Compound  Method  Remark  Result
AlGaAs2(100) [zincblende (110)] on top of SiGe(110)  r2SCAN+rVV10  -  work of separation W_sep 2.40 J m⁻²; shortest interatomic distance across the interface 2.38 angstrom; interfacial dipole step Δ_dip -0.45 eV
4H SiC(11-20) on top of polar orthorhombic ZrO2(100)  r2SCAN+rVV10  -  ideal work of separation 3.84 J m⁻²; shortest interatomic distance across the interface 1.67 angstrom; interface dipole (ID) 0.84 eV
IrF3(10-14) on top of AlSb(110)  r2SCAN+rVV10  -  ideal work of separation 2.67 J m⁻²; shortest interatomic distance across the interface 1.77 angstrom; interface dipole (ID) 1.69 eV
bilayer AlSiSe3  r2SCAN+rVV10  this method failed a lab check: work of separation  W_sep 0.246 J m⁻²
Li2CN2(101) on top of MgGeN2(100)  r2SCAN+rVV10  -  ideal work of separation 1.13 J m⁻²; shortest interatomic distance across the interface 1.82 angstrom; interface dipole (ID) -2.55 eV
Ba2NF(0001) on top of rhombohedral Al2O3(0001)  r2SCAN+rVV10  -  ideal work of separation 1.53 J m⁻²; shortest interatomic distance across the interface 1.72 angstrom; interface dipole (ID) -0.57 eV
hexagonal C(0001) on top of NbRh3(100)  r2SCAN+rVV10  -  ideal work of separation 0.97 J m⁻²; shortest interatomic distance across the interface 2.17 angstrom; Φ(C) − Φ(NbRh3) -0.84 eV
Pnma Ni2Si(101) on P21/m ZrSe3(001)  r2SCAN+rVV10  this method failed a lab check: work of separation  ideal work of separation 1.18 J m⁻²
tetragonal GeO2(100) on top of BaZrO3(100)  r2SCAN+rVV10  -  ideal work of separation 1.10 J m⁻²; shortest interatomic distance across the interface 1.92 angstrom; interface dipole (ID) 2.94 eV
Au(100) on top of BaCeO3(010)  r2SCAN+rVV10  this method failed a lab check: work of separation  ideal work of separation 0.878 J m⁻²
R-3m NaErS2(0001) on Fm-3m SrTe(100)  r2SCAN+rVV10  -  ideal work of separation 0.34 J m⁻²; shortest interatomic distance across the interface 2.96 angstrom; interface dipole (ID) -1.33 eV
LaSF(001) on top of Ta3N5(001)  r2SCAN+rVV10  -  ideal work of separation 0.73 J m⁻²; shortest interatomic distance across the interface 2.60 angstrom; interface dipole (ID) 0.28 eV
rhombohedral BaTiO3(11-20) on top of BaMg2As2(0001)  r2SCAN+rVV10  -  ideal work of separation 0.958 J m⁻²; shortest interatomic distance across the interface 1.95 angstrom; interface dipole (ID) -0.437 eV
Nb3B4(001) on top of BaSrTi2O6(100) [perovskite (110)]  r2SCAN+rVV10  this method failed a lab check: work of separation  ideal work of separation 2.42 J m⁻²
P42/nmc HfO2(101) on C2221 Y3TaO7(110)  r2SCAN+rVV10  -  ideal work of separation 3.32 J m⁻²; shortest interatomic distance across the interface 2.01 angstrom; interface dipole (ID) 0.63 eV
IrSi(101) on top of V2AlC(10-10), lattice match 3  r2SCAN+rVV10  -  ideal work of separation 2.45 J m⁻²; shortest interatomic distance across the interface 2.39 angstrom; Φ(IrSi) − Φ(V2AlC) 0.744 eV
KF(100) on top of BaI2(001), lattice match 2  r2SCAN+rVV10  -  ideal work of separation 0.308 J m⁻²; shortest interatomic distance across the interface 2.50 angstrom; interface dipole (ID) -1.59 eV
P6/mmm LaZn5(11-21) on Pnma Nb2C(100)  r2SCAN+rVV10  -  ideal work of separation 3.33 J m⁻²; shortest interatomic distance across the interface 2.13 angstrom; Φ(LaZn5) − Φ(Nb2C) 0.40 eV
Pmn21 Ag3PS4(110) on R-3m RbYS2(10-11)  r2SCAN+rVV10  -  ideal work of separation 0.449 J m⁻²; shortest interatomic distance across the interface 2.41 angstrom; interface dipole (ID) 1.90 eV
MoB2(10-14) on top of Ba3P4(010)  r2SCAN+rVV10  this method failed a lab check: work of separation  ideal work of separation 1.62 J m⁻²
CaPdF6(01-12) on top of Ta3N5(110)  r2SCAN+rVV10  -  ideal work of separation 1.04 J m⁻²; shortest interatomic distance across the interface 1.98 angstrom; interface dipole (ID) 0.340 eV
Sb2Te(0001) on top of TlI(001)  r2SCAN+rVV10  this method failed a lab check: work of separation  ideal work of separation 0.28 J m⁻²
KCl(100) on top of KPrS2(10-14)  r2SCAN+rVV10  -  ideal work of separation 0.599 J m⁻²; shortest interatomic distance across the interface 3.04 angstrom; interface dipole (ID) -0.851 eV
fcc Co(111) on top of TaO2(100)  r2SCAN+rVV10  -  ideal work of separation 2.02 J m⁻²; shortest interatomic distance across the interface 1.99 angstrom; Φ(Co) − Φ(TaO2) 0.63 eV
MoSe2(0001) on top of RbLaO2(0001)  r2SCAN+rVV10  -  ideal work of separation 0.272 J m⁻²; shortest interatomic distance across the interface 3.42 angstrom; interface dipole (ID) 2.52 eV
PdGe(101) on top of MoGe2(100)  r2SCAN+rVV10  -  ideal work of separation 3.59 J m⁻²; shortest interatomic distance across the interface 2.49 angstrom; Φ(PdGe) − Φ(MoGe2) -0.03 eV
Ni(110) on top of TmNiSb(110)  r2SCAN+rVV10  this method failed a lab check: work of separation  ideal work of separation 3.21 J m⁻²
La2Si2O7(001) on top of SrAgP(10-12)  r2SCAN+rVV10  -  ideal work of separation 0.903 J m⁻²; shortest interatomic distance across the interface 2.39 angstrom
SrRuO3(010) on top of SiS2(110), lattice match 3  r2SCAN+rVV10  this method failed a lab check: work of separation  ideal work of separation 0.701 J m⁻²
Sc2O3(100) on top of cubic GeTe(100)  r2SCAN+rVV10  -  ideal work of separation 0.95 J m⁻²; shortest interatomic distance across the interface 1.84 angstrom; interface dipole (ID) -0.43 eV
P6322 BaAl2O4(0001) on R-3m Ba3V2O8(0001)  r2SCAN+rVV10  -  ideal work of separation 1.36 J m⁻²; shortest interatomic distance across the interface 1.85 angstrom; interface dipole (ID) 2.19 eV
PdGa(100) on top of YSb(100)  r2SCAN+rVV10  -  ideal work of separation 1.32 J m⁻²; shortest interatomic distance across the interface 2.74 angstrom; Φ(PdGa) − Φ(YSb) 0.444 eV